r²SCAN+rVV10 and r²SCAN gives Ag2BaSSe3Sn [P1] (remark: signs depend on the cell's orientation) a piezoelectric strain constant d11 of 7.3 pC/N, a piezoelectric strain constant d12 of -2.8 pC/N, a piezoelectric strain constant d13 of -3.0 pC/N, a piezoelectric strain constant d14 of 1.0 pC/N, a piezoelectric strain constant d15 of -3.5 pC/N and a piezoelectric strain constant d16 of 4.9 pC/N. r²SCAN+rVV10 gives I4LaNa [P2/m] a La–I nearest-neighbor distance of 3.12 Å and a Na–I nearest-neighbor distance of 3.19 Å. r²SCAN+rVV10 with HSE06 band edges gives an interstitial H atom in As4CdIn4Se [R3m] (at the allowed chemical potentials that minimize its formation energy) a formation energy at the VBM for charge state +1 of 1.02 eV, a formation energy at the VBM for charge state 0 of 1.45 eV and a formation energy at the VBM for charge state -1 of 2.68 eV. r2SCAN predicts that Ca6NOSn2 [Fm-3m] has a real part ε_1 of the complex permittivity for 633 nm light of 8.2 and an imaginary part of the dielectric function at 633 nm of 2.3. r2SCAN predicts that CoGaNi3 [R-3m] has a ΔE_f of -0.1 eV/atom. r²SCAN+rVV10 predicts that Sb2Te2Y5 [Cmce] has a V_zz(Sb) of -4.12 ×10²¹ V/m², a Sb quadrupolar asymmetry parameter η_Q of 0.16, an abs(C_Q) for Sb of 54.1 MHz, a highest pure quadrupole resonance frequency of antimony of 16.2 MHz, a V_zz(Te) of -2.84 ×10²¹ V/m² and a Te quadrupolar asymmetry parameter η_Q of 0.74. MACE-MPA-0 (machine-learned potential) predicts that Sc3Cu2Zn [P4/mmm] (+1% uniaxial strain along [110]) has a frequency of the lowest Γ-point optical mode (negative values denote imaginary frequencies) of 88.15 cm⁻¹. r2SCAN predicts that Y3Ir2In4 [P-6] has an unscreened Drude plasma energy of 3.35 eV, a minimum principal-axis bare plasma energy ħω_p,min of 2.46 eV, a lowest plasmon frequency of 13.26 eV, an absorptance averaged over the solar spectrum in the opaque limit of 47 %, a T_vis of a 10 nm film of 22 % and a spectral width of the hyperbolic regime of 0.00 eV.